{"formula": "Hf₂Se₃S₃", "sg": "Pm", "xc": "r2SCAN", "remark": "signs depend on the cell's orientation", "nonlinear optical coefficient d11 [pm/V]": -75.0, "nonlinear optical coefficient d31 [pm/V]": 8.98, "nonlinear optical coefficient d33 [pm/V]": 5.11, "nonlinear optical coefficient d13 [pm/V]": 4.01, "nonlinear optical coefficient d32 [pm/V]": -1.93, "nonlinear optical coefficient d12 [pm/V]": -0.79}